Simulation summary

At the DFT (PBE) level, orthorhombic FeCoPtNi (Pmmm) shows a net magnetic moment of 5.55 μB per formula unit.
At the DFT (PBEsol) level, tetragonal Cs2NiBr5 (I4mm) shows a net magnetic moment of 1.00 μB per formula unit.